DFT results

crystal  symmetry  system  theory  remark  result
Y2IrCu2  C2/c  -  r²SCAN  -  orbital-resolved DOS at E_F for Y 4d (eV⁻¹ per Y atom) 0.64; orbital-resolved DOS at E_F for Ir 5d (eV⁻¹ per Ir atom) 0.26; orbital-resolved DOS at E_F for Cu 3d (eV⁻¹ per Cu atom) 0.063
Ca2F6Pd  P42/mnm  -  r²SCAN  -  T_MF 5.0 K; Curie–Weiss temperature -4.5 K; bandwidth of the spin-wave dispersion 1.3 meV; highest magnon speed 1.1 km s⁻¹
AsCuGaPd4  P4/mmm  -  HISS+SOC  -  mean atomic volume 15.0 Å³/atom
Nb3Al2C(110)/AlInP2(100) [zincblende (110)] junction  -  -  r²SCAN+rVV10  this method failed a lab check: work of separation  W_sep 1.97 J/m2
ZnPtIrO6  P-31c  -  r²SCAN  -  Zn root mean square displacement (1D RMSD) at 298 K 0.089 Å; Pt root mean square displacement (1D RMSD) at 298 K 0.061 Å; Ir root mean square displacement (1D RMSD) at 298 K 0.061 Å; O root mean square displacement (1D RMSD) at 298 K 0.079 Å
PbZn4S3Se2  Imm2  -  WC  doubtful: it includes the strain energy of another functional's geometry  enthalpy of formation -0.61 eV atom⁻¹
Cu3STe3V  R3m  -  r²SCAN  -  shear modulus G 23.1 GPa; modulus of elasticity 57.5 GPa; Poisson ratio 0.25; crystallographic density D_x 5.65 g/cc; bulk modulus of elasticity 37.5 GPa; universal anisotropy index A^U 0.07
MoO7TeZn2  P21  single point on the r2SCAN geometry  HSE06  -  theoretical band gap E_g 4.80 eV
ScAgAu3  Cm  (001) surface, ending in Ag over Au and, on the other side, ending in Au over Au and Sc  r²SCAN  -  surface energy averaged over both terminations 1.32 J/m2; mean tensile surface stress τ (in-plane average) 1.6 N/m
Ag2F7ScZn  Imm2  -  HSE06  -  theoretical band gap E_g 3.97 eV
caesium pentafluorotellurate(IV) (CsTeF5)  Pnma  valence-band holes  r²SCAN + spin-orbit coupling  The holes are so heavy that they may hop rather than move in bands, which the calculation assumes  S (300 K, doping 1e+18 cm⁻³) 772 μV K⁻¹; S (300 K, doping 1e+19 cm⁻³) 574 μV K⁻¹; S (300 K, doping 1e+20 cm⁻³) 376 μV K⁻¹; S (300 K, doping 1e+21 cm⁻³) 178 μV K⁻¹
C12H18N8O6  P-1  -  HSE06  -  theoretical band gap E_g 3.98 eV